Computed values

Al3O3N (R-3m, rhombohedral), O vacancy by HSE06 hybrid DFT → ε(+2/+1) − Ev 2.16 eV, Ec − ε(+2/+1) 3.69 eV, ε(+1/0) − Ev 2.42 eV, Ec − ε(+1/0) 3.43 eV, ε(0/-1) − Ev 5.65 eV, Ec − ε(0/-1) 0.21 eV
CaPdIrO6 (P-31c, trigonal) by r2SCAN meta-GGA → bulk modulus divided by modulus of rigidity 2.25, speed of sound (longitudinal) 5.27 km s⁻¹, transverse wave speed cT 2.78 km s⁻¹, vm 3.11 km s⁻¹, Debye characteristic temperature 396 K, lower limit of lattice thermal conductivity 1.1 W m⁻¹ K⁻¹
HgSbI (C2/m, monoclinic) by r2SCAN+rVV10 → energy above hull (E_hull) 29 meV atom⁻¹, cohesive energy 1.85 eV atom⁻¹, ρ_calc 7.07 g/cc, formation energy with SOC -0.184 eV atom⁻¹
Te2SO7 (Pmn21, orthorhombic) by r2SCAN+rVV10 → exfoliation energy without layer relaxation 93.2 meV/Å², bulk interlayer spacing 6.93 Å, shortest interatomic distance between layers 2.85 Å
K2PdF4 (C2/m, monoclinic) by r2SCAN shifted to the HSE06 gap → E_onset (direct absorption, α = 1/μm) 4.45 eV, computed absorption onset energy minus bandgap 0.09 eV, E_onset (direct absorption, α = 10/μm) 7.24 eV, 589 nm absorption coefficient due to k-conserving transitions 0.00 per μm, maximum theoretical PV efficiency for a 0.5-micrometer-thick absorber (direct absorption only) 0.0 %
Ca2In2O5 (Pnma, orthorhombic) by r2SCAN meta-GGA → energy above hull (E_hull) 70 meV atom⁻¹, cohesive energy 4.98 eV atom⁻¹, ρ_calc 5.07 g/cc
Ti2WCo (P4/mmm, tetragonal) by r2SCAN meta-GGA → main component Vzz of the EFG tensor at Ti 1.04 ×10²¹ V/m², EFG asymmetry (Ti) 0.00, absolute value of eQV_zz/h at the titanium nucleus 6.20 MHz, highest ν_NQR(Ti) 1.33 MHz, main component Vzz of the EFG tensor at W 16.5 ×10²¹ V/m², EFG asymmetry (W) 0.00
C8H5F6NO4S2 (Fdd2, orthorhombic) by r2SCAN+rVV10 → mh* (∥ a) 1.2 m₀